Compound	Space group	Method	Bare conduction-electron plasma energy Ep [eV]	Minimum unscreened ħω_p over polarizations [eV]	Energy of the lowest plasmon mode [eV]	Negative of the ratio of the real to the imaginary part of the permittivity at 633 nm	Solar absorptivity of the opaque material [%]	Visible light transmittance of a 10 nm film [%]
hexagonal CaNi2Zn3	P6/mmm	r²SCAN	5.65	4.50	11.89	0.14	36	30